First-principles data

Crystal & Space group & System & experimental value & Theory & Result \\
\hline
NbFe2Rh3 & P4/mmm & - & - & r²SCAN & mass density 10.29 g/cm^3; decomposition energy ΔEd (compound minus competing phases) 56 meV atom⁻¹; cohesive energy per atom 5.68 eV per atom; Fermi-level density of states 0.66 per eV per atom \\
Nb2Te3 & Cmc2_1, orthorhombic & NM calculation & - & r2SCAN+rVV10 & mass density 7.49 g/cm^3; cohesive energy per atom 4.73 eV per atom; Fermi-level density of states 0.304 per eV per atom \\
TaVNi6 & Cmmm, orthorhombic & - & - & r²SCAN & mass density 10.58 g/cm^3; mean nearest-neighbour (NN) spacing 2.477 Å; a-axis lattice constant 5.020 Å; b 7.263 Å; length of lattice vector c 5.027 Å; average nearest-neighbor distance around Ta (CN = 12) 2.542 Å \\
SrPt3Ag2 & P6/mmm, hexagonal & - & - & r²SCAN & mass density 12.61 g/cm^3; mean nearest-neighbour (NN) spacing 2.812 Å; a-axis lattice constant 5.465 Å; length of lattice vector c 4.525 Å; ⟨d⟩ from the Pt site to its 8 NNs 2.746 Å \\
CuCoInO4 & P2/m & - & - & r2SCAN+U & mass density 6.22 g/cm^3; decomposition energy ΔEd (compound minus competing phases) 80 meV atom⁻¹ \\
SnS2 & Pnma & - & SnS2 (P-3m1): cohesive energy 3.49 eV per atom (heats of formation); SnS2 (berndtite (beta), P-3m1): density 4.46 g/cm³ & r2SCAN+rVV10 & mass density 4.46 g/cm^3; decomposition energy ΔEd (compound minus competing phases) 69 meV atom⁻¹; cohesive energy per atom 3.66 eV per atom \\
Rb2NpO4 & I4/mmm, tetragonal & - & - & r2SCAN+rVV10 & mass density 6.13 g/cm^3; decomposition energy ΔEd (compound minus competing phases) -122 meV atom⁻¹; cohesive energy per atom 5.31 eV per atom \\
Co2MnGe & Fm-3m & - & - & r²SCAN & mass density 8.87 g/cm^3; decomposition energy ΔEd (compound minus competing phases) -44 meV atom⁻¹; cohesive energy per atom 4.40 eV per atom; Fermi-level density of states 0.31 per eV per atom \\